DFT results

* I41/amd BaCu2O2(100) on Pmc21 AlGaN2(100) [wurtzite (11-20)]: r²SCAN+rVV10 work of separation (WoS) 2.08 J m-2, shortest interatomic distance across the interface 1.85 angstrom, interface dipole Δ -2.44 eV
* Mg$_6$ZnIn in P-6m2: r2SCAN meta-GGA ε″ (interband, 0.5 eV) 138, ε″ (interband, 0.75 eV) 104, ε″ (interband, 1 eV) 73, ε″ (interband, 1.25 eV) 56, ε″ (interband, 1.5 eV) 32, ε″ (interband, 2 eV) 19
* hexagonal diamond Si in P6$_3$/mmc, substitutional indium, in the growth limit that most favours this defect: r²SCAN with HSE06 band edges formation energy in the 0 charge state with the Fermi level at the valence band maximum 1.56 eV, formation energy in the -1 charge state with the Fermi level at the valence band maximum 1.60 eV
* ordered SnSe$_{0.75}$S$_{0.25}$ in Pm: r²SCAN+rVV10 mean Bader effective charge Q$_B$ of Sn 0.91 e, mean Bader effective charge Q$_B$ of Se -0.88 e, mean Bader effective charge Q$_B$ of S -1.01 e
* VCr$_2$Fe in F-43m: r2SCAN meta-GGA σ$_{abs}$/V for a small spherical nanoparticle in water at λ = 400–700 nm 11 μm²/μm³, σ$_{abs}$/V for a small spherical nanoparticle in water at λ = 700–1350 nm 3.4 μm²/μm³
* Sr$_2$Ag$_2$NiO$_2$Se$_2$(103) slab in I4/mmm, top layer SrAg, then Se and, on the other side, top layer NiO, then SrAg: r2SCAN meta-GGA mean specific surface energy 0.73 J m-2, energy of filled surface states above the top of the valence band 0.21 eV, average isotropic surface stress (positive = tensile) 0.5 N/m
* CrGe(10-10) slab in P6/mmm, 5.7 Å thick layer: r2SCAN meta-GGA (remark: doubtful) γ$_{surf}$ 1.34 J m-2
* Sn$_2$O(CN$_2$) in Pccn: r2SCAN meta-GGA rms atomic displacement of tin per Cartesian direction at 298 K 0.120 angstrom, rms atomic displacement of carbon per Cartesian direction at 298 K 0.116 angstrom, rms atomic displacement of oxygen per Cartesian direction at 298 K 0.119 angstrom, rms atomic displacement of nitrogen per Cartesian direction at 298 K 0.136 angstrom
* Sr$_2$InNbO$_6$ in C2/m: r2SCAN meta-GGA EFG V$_{zz}$ (Sr) -4.39 ×10²¹ V/m², EFG asymmetry parameter η at the Sr site 0.50, size of the Sr NMR quadrupolar coupling C$_Q$ 32.3 MHz, Sr NQR frequency ν$_{NQR}$ (highest line) 5.28 MHz, EFG V$_{zz}$ (In) -1.31 ×10²¹ V/m², EFG asymmetry parameter η at the In site 0.43
* BaHf(BO$_3$)$_2$ in R-3: HSE06 hybrid DFT calculated minimum direct band gap 6.61 eV, calculated E$_g$^SOC 6.60 eV, calculated minimum direct band gap with spin-orbit coupling 6.60 eV
* CaZn$_2$P$_2$ in P-3m1: r2SCAN meta-GGA electron Fröhlich coupling constant 0.595, e⁻ polaron binding energy 24 meV, conduction-band polaron mass 0.39 m_e, valence-band Fröhlich constant 0.512, binding energy E$_{pol}$ of a hole polaron 21 meV, effective mass of the hole polaron 0.39 m_e
* Cs3AlBi2 in No. 14: r²SCAN+rVV10 total magnetic moment per atom 0.00 μ_B/atom
* WMo$_2$Te$_4$Se$_2$ in P3m1: r²SCAN+rVV10 convex hull distance ΔE$_{hull}$ 42 meV atom⁻¹, cohesive energy (E$_{coh}$) 4.35 eV/atom, theoretical density 7.83 g cm⁻³, ΔH$_f$ (incl. SOC) -0.353 eV/atom
* C7H7ClCoN2O4 in C2/c: r²SCAN+rVV10 magnetisation μ$_{0M}$ 0.16 T
* WN2 in Fd-3m, Mo substituting for W, 1 in 8: HSE06 hybrid DFT calculated widest gap in the density of states around E$_F$ 1.321 eV, calculated electronic gap between occupied and empty levels 1.321 eV
* ordered Hg$_{0.5}$Cd$_{0.5}$Te in Pmn2$_1$, tellurium on the mercury site: r²SCAN+rVV10 with HSE06 band edges unpaired-electron count n$_{unp}$ at a net charge of +2 0.00, unpaired-electron count n$_{unp}$ at a net charge of +1 1, unpaired-electron count n$_{unp}$ at a net charge of 0 0.00
* O$_{0.6667}$Hf$_{0.3333}$ glass, aluminum incorporated on the hafnium site: HSE06 hybrid DFT (remark: this method failed its lab check; a learned potential made the glass; the carrier often lies away from the defect) site-to-site spread (1σ) of the (0/-1) transition level above the valence band maximum 0.17 eV
* YAl$_7$N$_8$ in Cm: r2SCAN meta-GGA shear modulus G 93.1 GPa, modulus of elasticity 240 GPa, transverse contraction ratio 0.29, theoretical density 3.59 g cm⁻³, bulk modulus 187 GPa, universal anisotropy index A^U 0.06
* Rb$_2$FeTe$_3$O$_{12}$ in R-3m: HSE06 hybrid DFT calculated minimum direct band gap 1.39 eV, calculated E$_g$^SOC 1.36 eV
* Mg (0001) [P6$_3$/mmc] deposited on Sb$_2$Se$_3$ (100) [Pnma]: r²SCAN+rVV10 shortest interatomic distance across the interface 2.54 angstrom, interface dipole Δ -0.589 eV
* ML WSi$_2$N$_4$ contacted by TiN (110): r²SCAN+rVV10 unrelaxed work of separation W$_{sep}$ 0.671 J m-2, equilibrium interlayer distance d$_{eq}$ 2.68 angstrom, work function Φ of the contact 3.08 eV, ΔE$_{vac}$ on adding the sheet -0.164 eV
* VFeSb in F-43m, (331) surface: r2SCAN meta-GGA γ$_{surf}$ 1.59 J m-2
* NaGeN in P63mc, (10-10) surface: r2SCAN meta-GGA γ$_{surf}$ 0.96 J m-2
* BaCaAg$_2$P$_2$ in P-3m1: r²SCAN + spin-orbit coupling (remark: The undoped crystal's own electrons and holes change the coefficient by 10 μV/K or more up to 10¹⁹ per cm³ at 600 K and up to 10¹⁹ at 900 K, and the second set's often at heavier doping and lower temperature too. Those values hang on the gap, and on giving electrons and holes the same relaxation time. r2SCAN usually makes a gap too narrow. HSE06 gives these bands a gap of 0.55 eV) thermopower of the undoped material at room temperature assuming DOS-proportional scattering 421 μV K⁻¹, thermopower of the undoped material at 600 K assuming DOS-proportional scattering 247 μV K⁻¹, thermopower of the undoped material at 900 K assuming DOS-proportional scattering 185 μV K⁻¹